| compound | space group | method | result |
|---|---|---|---|
| Na3Co(NO2)6 | R-3 | r2SCAN+U | elastic stiffness C11 53.1 GPa; elastic stiffness C12 24.2 GPa; elastic stiffness C13 22.3 GPa; elastic stiffness C33 63.2 GPa; elastic stiffness C44 20.9 GPa; elastic stiffness C14 6.8 GPa |
| C18H26N2O20Yb2 | P-1 | r2SCAN+rVV10 | elastic stiffness C45 -5.4 GPa; elastic stiffness C46 2.8 GPa; elastic stiffness C56 -3.4 GPa |
| Y2CoIrAl | Imm2 | r²SCAN | elastic stiffness C11 149 GPa; elastic stiffness C12 82.4 GPa; elastic stiffness C13 86.1 GPa; elastic stiffness C22 157 GPa; elastic stiffness C23 64.6 GPa; elastic stiffness C33 192 GPa |
| BiPt2O4 | I41/a | r²SCAN | elastic stiffness C11 207 GPa; elastic stiffness C12 149 GPa; elastic stiffness C13 124 GPa; elastic stiffness C33 295 GPa; elastic stiffness C44 65.1 GPa; elastic stiffness C66 77.0 GPa |
| C5H7N2O3PZn | P21/c | r2SCAN+rVV10 | elastic stiffness C44 13.5 GPa; elastic stiffness C55 11.2 GPa; elastic stiffness C66 9.5 GPa; elastic stiffness C15 2.3 GPa; elastic stiffness C25 -3.4 GPa; elastic stiffness C35 -1.9 GPa |
| Sr3AgAu3 | C2/m | r²SCAN | elastic stiffness C46 1.2 GPa |
| SrCaAg2P2 | P-3m1 | r²SCAN | elastic stiffness C11 149 GPa; elastic stiffness C12 57.9 GPa; elastic stiffness C13 30.0 GPa; elastic stiffness C33 83.4 GPa; elastic stiffness C44 33.2 GPa; elastic stiffness C14 5.6 GPa |
| Zr3N4 | Fd-3m | r²SCAN | elastic stiffness C11 305 GPa; elastic stiffness C12 171 GPa; elastic stiffness C44 111 GPa |
| Y4RuZn3 | Pmmm | r²SCAN | elastic stiffness C44 21.3 GPa; elastic stiffness C55 47.9 GPa; elastic stiffness C66 48.6 GPa |
| LaGaSe2 | Pm | r2SCAN+rVV10 | elastic stiffness C46 -0.2 GPa |
| Nb4W3Mo4 | C2/m | r²SCAN | elastic stiffness C46 -27.1 GPa |
| Sr2Sn2N | P21/m | r2SCAN+rVV10 | elastic stiffness C44 26.0 GPa; elastic stiffness C55 15.4 GPa; elastic stiffness C66 19.1 GPa; elastic stiffness C25 3.4 GPa; elastic stiffness C35 -1.7 GPa |
| Mg3Nb2O8 | C2/m | r²SCAN | elastic stiffness C46 -25.8 GPa |
| CoV2S4 | C2/m | r²SCAN | elastic stiffness C46 2.9 GPa |
| TmCu2Si2 | I4/mmm | r²SCAN | elastic stiffness C11 226 GPa; elastic stiffness C12 63.8 GPa; elastic stiffness C13 89.3 GPa; elastic stiffness C33 229 GPa; elastic stiffness C44 96.0 GPa; elastic stiffness C66 68.0 GPa |
| Ca4Bi2O | I4/mmm | r2SCAN+rVV10 | elastic stiffness C11 106 GPa; elastic stiffness C12 25.5 GPa; elastic stiffness C13 27.0 GPa; elastic stiffness C33 91.6 GPa; elastic stiffness C44 28.4 GPa; elastic stiffness C66 45.6 GPa |
| Nb8Pd | I4/mmm | r²SCAN | elastic stiffness C11 262 GPa; elastic stiffness C12 154 GPa; elastic stiffness C13 140 GPa; elastic stiffness C33 261 GPa; elastic stiffness C44 44.2 GPa; elastic stiffness C66 50.1 GPa |
| NiPd3S4 | P42/m | r²SCAN | elastic stiffness C16 -18.4 GPa |
| HfTiC | P3m1 | r²SCAN | elastic stiffness C11 344 GPa; elastic stiffness C12 67.2 GPa; elastic stiffness C13 50.6 GPa; elastic stiffness C33 275 GPa; elastic stiffness C44 19.1 GPa; elastic stiffness C14 34.0 GPa |
| Mg4Pd7Si6 | Im-3m | r²SCAN | elastic stiffness C11 218 GPa; elastic stiffness C12 81.6 GPa; elastic stiffness C44 74.9 GPa |
| MgV4O10 | P-1 | r2SCAN+U | elastic stiffness C44 44.9 GPa; elastic stiffness C55 20.8 GPa; elastic stiffness C66 16.2 GPa; elastic stiffness C14 -0.5 GPa; elastic stiffness C15 -13.2 GPa; elastic stiffness C16 -6.9 GPa |
| Ag2CdSnSe2S2 | Fmm2 | r2SCAN+rVV10 | elastic stiffness C44 13.0 GPa; elastic stiffness C55 18.4 GPa; elastic stiffness C66 6.0 GPa |
| C10H7BrClNO | P-1 | r2SCAN+rVV10 | elastic stiffness C24 0.7 GPa; elastic stiffness C25 -3.3 GPa; elastic stiffness C26 -0.2 GPa; elastic stiffness C34 -4.8 GPa; elastic stiffness C35 7.1 GPa; elastic stiffness C36 0.6 GPa |
| C12H10Dy2O16 | P-1 | r2SCAN+rVV10 | elastic stiffness C44 45.2 GPa; elastic stiffness C55 21.2 GPa; elastic stiffness C66 36.1 GPa; elastic stiffness C14 10.9 GPa; elastic stiffness C15 -11.8 GPa; elastic stiffness C16 7.1 GPa |